{"formula": "Mg2Ni2Ga", "sg": "Immm", "xc": "r²SCAN", "EFG Vzz (Mg) [×10²¹ V/m²]": -1.06, "Mg quadrupolar asymmetry parameter ηQ": 0.80, "unsigned quadrupole coupling constant (QCC) of Mg [MHz]": 5.11, "highest NQR transition frequency for Mg [MHz]": 1.40, "EFG Vzz (Ni) [×10²¹ V/m²]": -3.77, "Ni quadrupolar asymmetry parameter ηQ": 0.29}
{"formula": "YbCo2Ge2", "sg": "I4/mmm, no. 139", "xc": "r²SCAN", "unscreened plasma frequency [eV]": 3.10, "Fermi velocity vF (rms) [×10⁵ m/s]": 3.11, "ρ0λ product [×10⁻¹⁶ Ω m²]": 16.8, "minimum plasma frequency [eV]": 2.91, "highest plasma frequency ωp in any direction [eV]": 3.43, "product of resistivity and electron mean free path along the most favourable axis [×10⁻¹⁶ Ω m²]": 14.2}
{"formula": "RbCu2VS4", "sg": "Ama2, no. 40", "xc": "r2SCAN with spin–orbit coupling", "remark": "The undoped crystal's own electrons and holes change the coefficient by 10 μV/K or more up to 10¹⁸ per cm³ at 900 K, and the second set's often at heavier doping and lower temperature too. Those values hang on the gap, and on giving electrons and holes the same relaxation time. r2SCAN usually makes a gap too narrow", "intrinsic S at 600 K [μV K⁻¹]": 605, "intrinsic S at 900 K [μV K⁻¹]": 467}
{"formula": "ScHCl", "sg": "R-3m, no. 166", "xc": "r2SCAN+rVV10", "total solar absorptance of an opaque surface [%]": 67, "luminous transmittance T_lum for a 10 nm thin film [%]": 50, "width of the hyperbolic frequency range [eV]": 0.17, "mean ε2 over 800–2500 nm (interband only, no Drude term)": 6.6}